Simulation summary

r2SCAN+U gives Ba2Cr2Ti4O13 [C2/m] a size of the Cr NMR quadrupolar coupling C$_Q$ of 3.02 MHz and a max. NQR freq. (Cr) of 1.60 MHz.
r2SCAN+rVV10 gives CdH$_2$SBr$_2$ [Cmc2$_1$] a size of the Br NMR quadrupolar coupling C$_Q$ of 138 MHz and a max. NQR freq. (Br) of 69.7 MHz.
r²SCAN predicts that LaMg$_4$Ir$_2$ [P4$_2$/mnm] has a size of the Mg NMR quadrupolar coupling C$_Q$ of 10.4 MHz and a max. NQR freq. (Mg) of 2.88 MHz.
r²SCAN gives Pd$_6$CuSb$_2$ [C2/m] a size of the Sb NMR quadrupolar coupling C$_Q$ of 63.7 MHz and a max. NQR freq. (Sb) of 18.3 MHz.
r²SCAN gives monazite-type anhydrous calcium sulfate a size of the S NMR quadrupolar coupling C$_Q$ of 0.762 MHz and a max. NQR freq. (S) of 0.387 MHz.